Computed values

At the mTASK level, LaLiCdAs2 [P3m1] (+0.75% biaxial strain in the (0001) plane) (remark: doubtful) shows an electron effective mass of 0.72 m0.